* aluminum selenide (Al2Se3) in #9, selenium interstitial (Se_i), defect formation energy minimized over growth conditions: r2SCAN+rVV10 with HSE06 band edges E_form at the VBM (q = +2) 0.51 eV, E_form at the VBM (q = +1) 1.02 eV, E_form at the VBM (q = 0) 1.33 eV, E_form at the VBM (q = -1) 4.15 eV, E_form at the VBM (q = -2) 6.26 eV
* intermetallic Ti5WAl4 in #123: r2SCAN Ti-3d N(EF) per eV per Ti atom 0.78, W-5d N(EF) per eV per W atom 0.42, Al-3p N(EF) per eV per Al atom 0.15
* intermetallic TaNiIrAl in #216: r2SCAN Ta 5d orbital occupancy per atom 4.0, normalized first moment of the occupied Ta 5d projected density of states about EF -3.72 eV, Ni 3d orbital occupancy per atom 8.9, normalized first moment of the occupied Ni 3d projected density of states about EF -2.29 eV, Ir 5d orbital occupancy per atom 8.0, normalized first moment of the occupied Ir 5d projected density of states about EF -4.09 eV
* Pm-3m SrZrO3(100) on Fm-3m KBr(100): r2SCAN+rVV10 with HSE06 band edges Ev(SrZrO3) - Ev(KBr) 0.52 eV, Ec(SrZrO3) - Ec(KBr) -0.15 eV
* Sr2PtRuO6 in C2/m: HSE06 theoretical minimum direct band gap 0.80 eV
* A-type Y2O3 in #164, pressurized to 8 GPa: r2SCAN lowest optical-branch frequency at the BZ center (negative for an imaginary mode) 151.8 cm⁻¹, ⟨ε∞⟩ 4.149, zero-frequency electronic refractive index (directional average) 2.037, double refraction (ne − no) -0.044 [measured: Y2O3 (Ia-3) at ambient pressure: electronic permittivity = 3.7 (from n squared), refractive index = 1.92 (average index)]
* barium strontium manganese selenide (BaSrMnSe3) in #62: r2SCAN+rVV10 net magnetization 0.00 μB per atom
* intermetallic Ba2Cd3Bi4 in #64: r2SCAN+rVV10 Ba 5p orbital occupancy per atom 6.0, normalized first moment of the occupied Ba 5p projected density of states about EF -13.78 eV, Cd 4d orbital occupancy per atom 10, normalized first moment of the occupied Cd 4d projected density of states about EF -8.96 eV, Bi 6s orbital occupancy per atom 1.9, normalized first moment of the occupied Bi 6s projected density of states about EF -10.59 eV